- Ba3CaGeN4 (P-1): DFT (r2SCAN) conventional cell volume 349.0 Å³, number of atoms in the cell 18
- niobium vanadium telluride (NbVTe<sub>2</sub>) (P2/c, #13): r2SCAN+rVV10 volume of the conventional unit cell (Z = 2) 185.5 Å³
- A15 PdV<sub>3</sub> (Pm-3n, #223): PET-OMAD-S (machine-learned potential) volume of the unit cell (Z = 2) 107.0 Å³
- PdSnIn2 (Cmmm): optB88-vdW unit cell volume (Z = 2) 204.0 Å³
- DyHfGa6 (Fm-3m): BEEF-vdW unit cell volume 596.8 Å³, number of atoms in the cell 32
- ordered In<sub>0.5</sub>Ga<sub>0.5</sub>P<sub>0.5</sub>As<sub>0.5</sub> (Pmm2, #25): DFT (PBE) volume of the conventional unit cell (4 atoms) 102.0 Å³, volume per atom 25.49 Å³
- hafnium titanium chromium nitride (HfTi<sub>2</sub>Cr<sub>2</sub>N<sub>5</sub>) (R3m, #160): DFT (r2SCAN) unit cell volume (hexagonal axes, 30 atoms) 292.5 Å³, volume per atom 9.749 Å³
- hafnium tungsten aluminum carbide (Hf<sub>3</sub>W<sub>3</sub>Al<sub>2</sub>C<sub>4</sub>) (P3m1, #156): PET-OMat-S (machine-learned potential) conventional cell volume (Z = 1) 162.8 Å³